- AlW2 in I4/mcm, #140: r²SCAN unit cell volume 183.2 Å³, number of formula units Z 4, volume per atom 15.27 Å³
- Cu2GeHgS2Te2 in Fmm2, #42: r²SCAN+rVV10 conventional cell volume (32 atoms) 759.7 Å³
- Co5Ge2Ru3Si2 in Pmm2, #25: PET-OMat-S (machine-learned potential) cell volume (Z = 1) 147.7 Å³
- MoO8Sb2 in P-1, #2: r²SCAN unit cell volume (22 atoms) 259.4 Å³
- AgAuZn2 in Fm-3m, #225: GGA-PBE cell volume V (16 atoms) 257.6 Å³, volume per atom 16.10 Å³
- rhombohedral Bi2Se3: GFN1-xTB (tight binding) unit cell volume (hexagonal axes) 385.0 Å³, number of formula units Z 3
- O6Pb2TiV in I4mm, #107: r²SCAN+rVV10 volume of the conventional unit cell (20 atoms) 257.8 Å³
- Pb4HgSeTe4 in I4/mmm: SevenNet-l3i5 (machine-learned potential) unit cell volume (20 atoms) 676.9 Å³
- Al4PSb3 in Pmm2, #25: GGA-PBEsol conventional cell volume 213.4 Å³, number of formula units Z 1
- GaNaP in C2/m, #12: r²SCAN volume of the conventional unit cell (12 atoms) 255.1 Å³
- B2Ga in P6/mmm, #191: GGA-PBEsol unit cell volume (3 atoms) 27.84 Å³
- BiCu4O4 in P4/nmm, #129: r²SCAN+rVV10 cell volume (Z = 2) 254.2 Å³, volume per atom 14.12 Å³
- HgMgSeTe in R3m, #160: PET-OMat-S (machine-learned potential) volume of the unit cell (hexagonal axes) 383.0 Å³, number of atoms in the cell 12
- Ga3In3PSb5 in Pmm2, #25: PET-MAD-S 1.6 (machine-learned potential) conventional cell volume (Z = 1) 295.8 Å³, volume per atom 24.65 Å³
- Al5Ga3N7P in P3m1, #156: OFR2 cell volume V (16 atoms) 187.6 Å³
- Sc3PtIn2 in P4/mmm: r²SCAN cell volume 125.2 Å³, number of formula units Z 1, volume per atom 20.86 Å³